Computed values

At the DFT-r2SCAN level, Sr2ZnRhO6 (Fm-3m, #225) shows an electron density of states mass of 1.9 m_e, an effective density of conduction states at 300 K of 6.4e+19 per cm³, a distance to the next conduction band of its spin of 0.39 eV, a hole mass of 1.6 m_e, a hole density of states mass of 3.1 m_e and an effective density of valence states at 300 K of 1.4e+20 per cm³.

According to DFT-r2SCAN, Bi2O2S (I4/mmm) has an electron density of states mass of 0.23 m_e, an effective density of conduction states at 300 K of 2.8e+18 per cm³, a distance to the next conduction band of 3.56 eV, a hole mass of 0.85 m_e, a hole density of states mass of 13 m_e and an effective density of valence states at 300 K of 1.2e+21 per cm³.

At the r2SCAN+rVV10 level, C38H18O12S2 (P-1) shows an electron density of states mass of 4.9 m_e, an effective density of conduction states at 300 K of 2.7e+20 per cm³, a distance to the next conduction band of 0.09 eV, a hole mass of 15 m_e, a hole density of states mass of 11 m_e and an effective density of valence states at 300 K of 8.7e+20 per cm³.

At the r2SCAN+rVV10 level, Cu3PdCl8 (C2/m, #12) shows an electron density of states mass of 17 m_e, an effective density of conduction states at 300 K of 1.8e+21 per cm³, a distance to the next conduction band of its spin of 0.21 eV, a hole mass of 4.3 m_e, a hole density of states mass of 4.1 m_e and an effective density of valence states at 300 K of 2.1e+20 per cm³.

According to r2SCAN+U, BiMnVO5 (P-1, #2) has an electron density of states mass of 4.2 m_e, an effective density of conduction states at 300 K of 2.1e+20 per cm³, a distance to the next conduction band of its spin of 0.00 eV, a hole mass of 24 m_e, a hole density of states mass of 13 m_e and an effective density of valence states at 300 K of 1.2e+21 per cm³.

According to r2SCAN+rVV10, K4GeBr6 (P4/mnc, #128) has an electron density of states mass of 8.4 m_e, an effective density of conduction states at 300 K of 6.1e+20 per cm³, a distance to the next conduction band of 0.00 eV, a hole mass of 0.94 m_e, a hole density of states mass of 5.3 m_e and an effective density of valence states at 300 K of 3.1e+20 per cm³.

At the r2SCAN+rVV10 level, RuSe2Br6 (C2/m, #12) shows an electron density of states mass of 2.1 m_e, an effective density of conduction states at 300 K of 7.7e+19 per cm³, a distance to the next conduction band of 0.39 eV, a hole mass of 1.8 m_e, a hole density of states mass of 1.9 m_e and an effective density of valence states at 300 K of 6.4e+19 per cm³.

At the r2SCAN+U level, BaMn2V2O8 (I41/acd, #142) shows an electron density of states mass of 14 m_e, an effective density of conduction states at 300 K of 1.3e+21 per cm³, a distance to the next conduction band of its spin of 0.00 eV, a hole mass of 11 m_e, a hole density of states mass of 9.4 m_e and an effective density of valence states at 300 K of 7.3e+20 per cm³.